r2SCAN+rVV10 predicts that RbLiCl2 (Cmcm) has a vibrational contribution to the entropy at 50 K of 24.0 J/(mol K), a vibrational contribution to the entropy at 100 K of 60.4 J/(mol K), a vibrational contribution to the entropy at 200 K of 113.2 J/(mol K), a vibrational contribution to the entropy at 298 K of 148.8 J/(mol K), a vibrational contribution to the entropy at 600 K of 215.6 J/(mol K) and a vibrational contribution to the entropy at 1000 K of 266.0 J/(mol K). r2SCAN gives AgS2Sc (C2/m, No. 12) a vibrational contribution to the entropy at 50 K of 24.4 J/(mol K), a vibrational contribution to the entropy at 100 K of 53.6 J/(mol K), a vibrational contribution to the entropy at 200 K of 102.8 J/(mol K), a vibrational contribution to the entropy at 298 K of 137.6 J/(mol K), a vibrational contribution to the entropy at 600 K of 204.4 J/(mol K) and a vibrational contribution to the entropy at 1000 K of 254.8 J/(mol K).